First-principles data

Compound, Space group, System, Theory, Remark, Result
SrTaF7, P21/m, "Li on Sr's site, in the growth that favours it most", r²SCAN with HSE06 band edges, further charges may be stable, formation energy with Fermi level at valence band top (charge +1) 1.58 eV; formation energy with Fermi level at valence band top (charge 0) 1.49 eV; formation energy with Fermi level at valence band top (charge -1) 4.17 eV
Y2Rh3PtGe4, P-4m2, -, r²SCAN, -, shear modulus 49.5 GPa; Young's modulus 134 GPa; Poisson ratio 0.35; density 9.14 g/cm³; hydrostatic bulk modulus 153 GPa; universal anisotropy index 0.10